Simulation summary

With PET-MAD-S 1.6 (machine-learned potential), we obtain for TiNbSi₄ [#51] a unit-cell volume of 173.2 Å³ and a number of atoms in the cell of 12.
Calculations on Nb₂W₂RuC₅ [#156] with OFR2 yield a unit-cell volume of 107.0 Å³ and a number of atoms in the cell of 10.
Calculations on Ta₃NbGa₂ [#38] with N12 yield a unit-cell volume of 201.5 Å³ and a number of formula units Z of 2.
With DFT (r2SCAN), we obtain for zinc-blende GaN [F-43m] a unit-cell volume (Z = 4) of 90.96 Å³.
With DFT (r2SCAN), we obtain for Sr₂Zn₅Sn₃ [#99] a unit-cell volume of 232.4 Å³, a number of atoms in the cell of 10 and a volume per atom of 23.24 Å³.
With DFT (r2SCAN), we obtain for AgSb₂As [#99] a unit-cell volume (Z = 1) of 97.24 Å³.
Calculations on Ca2MgPd4Sn3 [P-4m2] with DFT (r2SCAN) yield a unit-cell volume (10 atoms) of 219.1 Å³.
Calculations on YBi₃C₆N₁₂ [#146] with DFT (PBEsol) yield a unit-cell volume (hexagonal axes) of 1141 Å³ and a number of atoms in the cell of 66.
Calculations on B₄P₃N [#8] with GFN1-xTB (tight binding) yield a unit-cell volume of 166.9 Å³ and a number of formula units Z of 2.
Calculations on CuNCO [R-3] with rev-vdW-DF2 yield a unit-cell volume (hexagonal axes, 72 atoms) of 923.5 Å³.
With PBEsol+D3(BJ), we obtain for InAl2BN4 [P-42m] a unit-cell volume of 81.20 Å³ and a number of atoms in the cell of 8.
With DFT (PBEsol), we obtain for Mn₃P [#82] a unit-cell volume of 336.6 Å³, a number of formula units Z of 8 and a volume per atom of 10.52 Å³.
With DFT (r2SCAN), we obtain for Ge₃N₄ [#220] a unit-cell volume (Z = 4) of 315.2 Å³ and a volume per atom of 11.26 Å³.
Calculations on HfSnS₄ [#8] with r²SCAN+D3(BJ) yield a unit-cell volume of 274.0 Å³, a number of formula units Z of 2 and a volume per atom of 22.84 Å³.
Calculations on CsCl-type YZn with CHGNet 0.3.0 (machine-learned potential) yield a unit-cell volume of 46.17 Å³ and a number of atoms in the cell of 2.
Calculations on B1 CaO with MACE-MPA-0 (machine-learned potential) yield a unit-cell volume of 112.8 Å³, a number of atoms in the cell of 8 and a volume per atom of 14.11 Å³.
Calculations on La₆YSe₈ [#225] with MS-PBEl yield a unit-cell volume (Z = 4) of 1790 Å³ and a volume per atom of 29.84 Å³.
With DFT (PBE), we obtain for Ag₂PbO₂ [#15] a unit-cell volume (20 atoms) of 373.3 Å³.
With WC, we obtain for MgSnCl₆ [#149] a unit-cell volume of 182.5 Å³, a number of formula units Z of 1 and a volume per atom of 22.81 Å³.
Calculations on Au₅Zn [#189] with DFT (LDA) yield a unit-cell volume of 97.10 Å³ and a number of atoms in the cell of 6.
Calculations on GaP [R-3m] with CHGNet 0.3.0 (machine-learned potential) yield a unit-cell volume (hexagonal axes, Z = 6) of 252.0 Å³ and a volume per atom of 21.00 Å³.
With DFT (r2SCAN), we obtain for tau-boride Zr₂Ni₂₁B₆ a unit-cell volume (Z = 4) of 1157 Å³.
With DFT (PBEsol), we obtain for Fe₄Al₃Si [#123] a unit-cell volume (8 atoms) of 89.08 Å³.
With r²SCAN+rVV10, we obtain for Ba4PtCu [P2/m] a unit-cell volume (6 atoms) of 268.7 Å³.
Calculations on Cr2Se3S [Pm] with r²SCAN+rVV10 yield a unit-cell volume of 117.5 Å³ and a number of formula units Z of 1.
Calculations on CaAgO2 [C2/m] with MACE-MPA-0 (machine-learned potential) (remark: doubtful) yield a unit-cell volume (16 atoms) of 221.1 Å³.
With r²SCAN+U, we obtain for HgCdCoWO6 [P1] a unit-cell volume of 290.4 Å³ and a number of atoms in the cell of 20.
Calculations on Bi2ZnO6 [P-31m] with DFT (r2SCAN) yield a unit-cell volume (Z = 1) of 115.3 Å³ and a volume per atom of 12.81 Å³.
Calculations on Ti₇Mo [#123] with DFT (PBEsol) yield a unit-cell volume of 131.3 Å³, a number of atoms in the cell of 8 and a volume per atom of 16.41 Å³.
Calculations on alpha-quartz GeO₂ with DFT (PBE) yield a unit-cell volume (Z = 3) of 129.3 Å³ and a volume per atom of 14.37 Å³.
Calculations on Ti4VC2N3 [Immm] with DFT (r2SCAN) yield a unit-cell volume of 190.6 Å³ and a number of atoms in the cell of 20.
With PET-OMAD-S (machine-learned potential), we obtain for RhPbBi [Ima2] a unit-cell volume of 265.0 Å³, a number of atoms in the cell of 12 and a volume per atom of 22.08 Å³.